| formula | space group | functional | result |
|---|---|---|---|
| Fe2RhPt6 | C2/m | DFT (r2SCAN) | DOS(EF) (with SOC) 0.76 per eV per atom; atomisation energy per atom including spin-orbit effects 5.23 eV atom⁻¹ |
| Zr2Ti2BiAs | I4mm, No. 107 | DFT (r2SCAN) | DOS(EF) (with SOC) 0.58 per eV per atom |
| Co2NbSn | Fm-3m | DFT (r2SCAN) | DOS(EF) (with SOC) 0.35 per eV per atom |
| GaCrSnO6 | P42nm | r2SCAN+U | DOS(EF) (with SOC) 0.03 per eV per atom |
| HfNbSi2As2 | P4mm, No. 99 | DFT (r2SCAN) | DOS(EF) (with SOC) 0.25 per eV per atom |
| Mg3TiAu4 | Pmmm, No. 47 | DFT (r2SCAN) | DOS(EF) (with SOC) 0.39 per eV per atom |
| Sr2Ni4SnGe3 | P-4m2 | DFT (r2SCAN) | DOS(EF) (with SOC) 0.57 per eV per atom |
| LaCoSn | C2/m | DFT (r2SCAN) | DOS(EF) (with SOC) 0.47 per eV per atom |
| Na2Cu2MnTe4 | C2/m | DFT (r2SCAN) | DOS(EF) (with SOC) 0.43 per eV per atom |
| ScHfRu2 | P4/mmm | DFT (r2SCAN) | DOS(EF) (with SOC) 0.41 per eV per atom; atomisation energy per atom including spin-orbit effects 6.32 eV atom⁻¹ |
| La3Au9In2 | Immm, No. 71 | DFT (r2SCAN) | DOS(EF) (with SOC) 0.44 per eV per atom |
| GdOs2Al2B | P4/mmm, No. 123 | DFT (r2SCAN) | DOS(EF) (with SOC) 0.37 per eV per atom |
| LaNi2SnSb | P4/nmm, No. 129 | DFT (r2SCAN) | DOS(EF) (with SOC) 0.69 per eV per atom |
| HfTa2Mo3 | P4/mmm, No. 123 | DFT (r2SCAN) | DOS(EF) (with SOC) 1.06 per eV per atom |
| AgSnSeS | P4mm | r2SCAN+rVV10 | DOS(EF) (with SOC) 0.30 per eV per atom |
| La2AuIn7 | P4mm, No. 99 | DFT (r2SCAN) | DOS(EF) (with SOC) 0.27 per eV per atom |
| NiPdPt4 | P4/mmm, No. 123 | DFT (r2SCAN) | DOS(EF) (with SOC) 1.18 per eV per atom |
| Y2Ir5Ga4 | Fmmm, No. 69 | DFT (r2SCAN) | DOS(EF) (with SOC) 0.55 per eV per atom |
| Y2ScAu6 | C2/m, No. 12 | DFT (r2SCAN) | DOS(EF) (with SOC) 0.49 per eV per atom |
| Cs2Cu2CrTe4 | C2/m | r2SCAN+rVV10 | DOS(EF) (with SOC) 0.31 per eV per atom |
| Pd4SnB | Cmc21, No. 36 | DFT (r2SCAN) | DOS(EF) (with SOC) 0.36 per eV per atom |
| Pd8SnSb2 | C2/m, No. 12 | DFT (r2SCAN) | DOS(EF) (with SOC) 0.37 per eV per atom |
| Sr6RhPt | P-31c, No. 163 | DFT (r2SCAN) | DOS(EF) (with SOC) 0.58 per eV per atom |
| SrAu2Ge2 | I4/mmm, No. 139 | DFT (r2SCAN) | DOS(EF) (with SOC) 0.30 per eV per atom |
| YCuBi2 | P4/nmm | r2SCAN+rVV10 | DOS(EF) (with SOC) 0.30 per eV per atom |
| YPt2Zn4 | P42/mnm, No. 136 | DFT (r2SCAN) | DOS(EF) (with SOC) 0.34 per eV per atom; atomisation energy per atom including spin-orbit effects 3.60 eV atom⁻¹ |
| Ni2Pd6Au | C2/m, No. 12 | DFT (r2SCAN) | DOS(EF) (with SOC) 0.72 per eV per atom |
| Ca2In9Sn | P4/mmm, No. 123 | DFT (r2SCAN) | DOS(EF) (with SOC) 0.40 per eV per atom |
| Sr2IrPt3Ge4 | P-4m2, No. 115 | DFT (r2SCAN) | DOS(EF) (with SOC) 0.38 per eV per atom |
| Mg3AuIn | C2/m, No. 12 | DFT (r2SCAN) | DOS(EF) (with SOC) 0.31 per eV per atom |
| Y4Ag2AuAl | R-3m, No. 166 | DFT (r2SCAN) | DOS(EF) (with SOC) 0.62 per eV per atom |
| Cu4AgAu7 | P-1, No. 2 | DFT (r2SCAN) | DOS(EF) (with SOC) 0.27 per eV per atom |